Computed values

Q: What does SevenNet-0+D3(BJ) (machine-learned potential) give for KAgZrF6 [P312]?
A: The conventional cell volume (Z = 1) is 163.9 Å³ and the volume per atom is 18.21 Å³.

Task: estimate the DFT-PBE result for WHfO₅ [Pm, monoclinic].
Answer: conventional cell volume 98.26 Å³ and number of atoms in the cell 7

Task: estimate the DFT-PBEsol result for SnZnCu₂Se₃S [Cm, monoclinic].
Answer: conventional cell volume 348.6 Å³ and number of atoms in the cell 16

Q: What does DFT-r2SCAN give for α-europium(II) metaborate?
A: The conventional cell volume is 341.6 Å³, the number of formula units Z is 4 and the volume per atom is 12.20 Å³.

Q: What does DFT (LDA) give for ordered Mg₀.₇₅Zn₀.₂₅O [P-43m, cubic]?
A: The conventional cell volume is 92.02 Å³ and the number of atoms in the cell is 8.

Task: estimate the PBE+D3(BJ) result for spinel Sn3N4 [Fd-3m].
Answer: conventional cell volume (Z = 8) 773.1 Å³

Q: What does DFT-r2SCAN give for Cr₃Cu₂SbS₈ [R-3m, rhombohedral]?
A: The conventional cell volume (hexagonal axes, 42 atoms) is 754.7 Å³.

Q: What does MACE-MPA-0 (machine-learned potential) give for In₅Rh₆La [Cmmm, orthorhombic]?
A: The conventional cell volume is 430.1 Å³ and the number of formula units Z is 2.